GGA-PBEsol predicts that Ag4 Al1(100) (I4/m) (9.5 Å film) has a surface energy σ of 1.30 J/m².

HSE gives Co1 La1 Ni1 P2 (I-4m2) (+1% biaxial strain in the (001) plane) a DOS within ~0.2 eV of EF of 0.327 states/eV per atom, a spin polarization near the Fermi level of -5.59 %, a largest atomic spin magnetic moment of 1.780 Bohr magnetons, an energy difference ΔE with respect to the unstrained lattice of 1.772 meV/atom and a mean in-plane stress (negative in compression) of 1.738 GPa.

r²SCAN gives Ir1 La2 Pt3 Sb4 (P-4m2) a Vzz(La) of -1.12 ×10²¹ V/m², an absolute value of the nuclear quadrupole coupling constant of lanthanum of 5.57 MHz and a highest NQR transition frequency for La of 1.19 MHz.

HSE06+SOC gives CB electrons in In3 Se8 Y3 Zr1 (R-3m) a Seebeck coefficient S at T = 600 K and doping concentration 1e+18 cm⁻³ of -338 μV K⁻¹, a Seebeck coefficient S at T = 600 K and doping concentration 1e+19 cm⁻³ of -382 μV K⁻¹, a Seebeck coefficient S at T = 600 K and doping concentration 1e+20 cm⁻³ of -192 μV K⁻¹ and a Seebeck coefficient S at T = 600 K and doping concentration 1e+21 cm⁻³ of -73 μV K⁻¹.